First-principles data

Task: estimate the WC result for InMnPtTi (space group F-43m) (remark: doubtful).
Answer: near-Fermi-level density of states (DOS, window half-width ≈ 0.2 eV) 1.340 states/eV per atom, average Fermi velocity 2.209 10⁵ m/s, spin polarization near EF -56.20 % and highest spin moment of any atom 3.128 Bohr magnetons

Q: What does r2SCAN meta-GGA give for Mg5CdO6 (space group C2/m)?
A: The mean on-site interatomic force constant (IFC) for Mg is 166 N/m, the mean on-site interatomic force constant (IFC) for Cd is 212 N/m and the mean on-site interatomic force constant (IFC) for O is 177 N/m.

Q: What does r2SCAN+rVV10 give for C8H4ClN2OTl (space group P21/c)?
A: The average electron effective mass is 8.00 m₀.

Q: What does HSE06 + SOC give for mobile holes (h⁺) in CaPO3F·2H2O (space group P-1) (remark: The holes are so heavy that they may hop rather than move in bands, which the calculation assumes)?
A: The Seebeck coefficient (1e+18 cm⁻³ doping, 600 K) is 793 μV/K, the Seebeck coefficient (1e+19 cm⁻³ doping, 600 K) is 594 μV/K, the Seebeck coefficient (1e+20 cm⁻³ doping, 600 K) is 396 μV/K and the Seebeck coefficient (1e+21 cm⁻³ doping, 600 K) is 193 μV/K.

Q: What does r2SCAN+rVV10 and r2SCAN give for Ag2CdSiTe4 (space group I-42m)?
A: The electron polaron coupling constant α is 0.181, the polaron binding energy E_pol (electron) is 3.4 meV, the effective mass of the electron polaron is 0.095 m₀, the αh is 0.386, the binding energy of the hole polaron is 7.3 meV and the hole effective mass including the polaron correction is 0.48 m₀.

Task: estimate the r2SCAN meta-GGA result for ordered Zr0.25Ti0.75S2 (space group R-3m) (3 GPa).
Answer: wavenumber of the lowest-lying optical phonon at the Brillouin zone centre (negative if imaginary) -60.37 cm⁻¹

Task: estimate the r2SCAN meta-GGA result for Ge7MgRh3 (space group R-3c).
Answer: Rh 4d PDOS at EF (states/eV/Rh atom) 0.18, Ge 4s PDOS at EF (states/eV/Ge atom) 0.040 and Ge 4p PDOS at EF (states/eV/Ge atom) 0.20

Task: estimate the r2SCAN with HSE06 band edges result for a missing Se atom in Cu2MgS2Se2Si (space group Fmm2) (Δμ at the growth limit of lowest defect ΔHf).
Answer: defect formation energy of the +2 charge state for EF at the valence band edge 1.50 eV, defect formation energy of the +1 charge state for EF at the valence band edge 2.21 eV and defect formation energy of the 0 charge state for EF at the valence band edge 2.25 eV

Q: What does r2SCAN meta-GGA give for crystalline Nb3HfC4 on amorphous Al2O3 with 7 O/nm² between them (remark: a learned potential made the glass; this method failed its lab check)?
A: The eWF is 4.495 eV.

Q: What does r2SCAN+rVV10 give for HfSbSe4 (space group C2/m)?
A: The stacking period per layer in the parent crystal is 6.19 angstrom and the nearest atom-pair distance across the interlayer gap is 3.66 angstrom.

Task: estimate the RPA@r2SCAN result for F2RbTl (space group Amm2).
Answer: formation energy from the elements -2.28 eV per atom

Task: estimate the r2SCAN meta-GGA result for Ba2F8La (space group Immm).
Answer: Curie temperature 20 K, molecular-field ordering temperature 75 K, Curie–Weiss temperature 75 K and magnon bandwidth 148 meV